Computed values

According to r2SCAN meta-GGA, NaCoSe (space group Pmma) has a net moment of 0.0 μB per atom.
At the r2SCAN meta-GGA level, lithium thulium oxide (space group P2<sub>1</sub>/c) shows a volume of 12 Å³ per atom.